Calculated properties

crystal & space group & theory & shear elastic modulus [GPa] & E-modulus [GPa] & Poisson's ratio & crystal density [g cm⁻³] & incompressibility K [GPa] & universal elastic anisotropy index \\
\hline
Ca-Ag-Bi compound CaAgBi & P6_3/mmc & r²SCAN+rVV10 & 22.1 & 57.2 & 0.29 & 7.40 & 41.0 & 0.56 \\